First-principles data

TlIrCl6 [R-3m]
functional: r²SCAN+rVV10
convex hull distance ΔE_hull: 113 meV/atom
cohesive energy E_c: 3.01 eV per atom
mass per unit volume: 4.22 g/cm^3
DFT+SOC formation energy: -0.779 eV per atom

NaAcCd2O4 [I4/mmm]
functional: r2SCAN
convex hull distance ΔE_hull: 61 meV/atom
cohesive energy E_c: 4.23 eV per atom
mass per unit volume: 7.63 g/cm^3
DFT+SOC formation energy: -1.965 eV per atom